Calculated properties

1. hexagonal WC (P-6m2), at 300 K: r2SCAN meta-GGA (remark: metallic, and in good metals electrons carry most of the heat; the lattice part leaves out scattering by electrons, so may be too high) electronic heat conductivity λ<sub>e</sub> at room temperature by the Wiedemann–Franz–Lorenz law 57 W m⁻¹ K⁻¹, lattice thermal conductivity 420 W m⁻¹ K⁻¹, lattice thermal conductivity κ<sub>l</sub> in the absence of isotopic disorder 1400 W m⁻¹ K⁻¹, κ<sub>lat</sub> (grain size 100 nm) 76 W m⁻¹ K⁻¹, lattice thermal diffusivity 150 mm²/s, volumetric specific heat at constant volume 2.79 MJ/(m³ K), heat-capacity-weighted anharmonic phonon linewidth as a percentage of frequency 0.044 [lab value: thermal conductivity = 1.21 W/(cm K) (simple hexagonal)]